{"formula": "monoclinic AuYGeTe3", "sg": "P2_1/m, #11", "xc": "r²SCAN+rVV10", "cell volume (12 atoms) [Å³]": 348.8}
{"formula": "triclinic CrNi24Sr23O72", "sg": "P1, #1", "xc": "r²SCAN+U", "unit cell volume [Å³]": 1445, "number of formula units Z": 1, "volume per atom [Å³]": 12.04}
{"formula": "orthorhombic CuSrO2", "xc": "r2SCAN", "cell volume [Å³]": 228.0, "number of atoms in the cell": 16}
{"formula": "tetragonal GaInTi2", "sg": "P4/mmm, #123", "xc": "optB86b-vdW", "unit cell volume [Å³]": 68.20, "number of formula units Z": 1}
{"formula": "orthorhombic PdPtGe2", "sg": "Pmc2_1, #26", "xc": "PET-OMAD-S (machine-learned potential)", "cell volume (Z = 2) [Å³]": 128.0}
{"formula": "trigonal Co2RhRu", "sg": "P3m1, #156", "xc": "LDA", "unit cell volume (4 atoms) [Å³]": 47.11}
{"formula": "trigonal Ni2LaMgP2", "sg": "P-3m1, #164", "xc": "SevenNet-l3i5 (machine-learned potential)", "cell volume V [Å³]": 96.49, "number of atoms in the cell": 6}
{"formula": "trigonal ZnCd5S2Te4", "sg": "P3m1, #156", "xc": "Stillinger-Weber (force field)", "cell volume V (12 atoms) [Å³]": 357.6}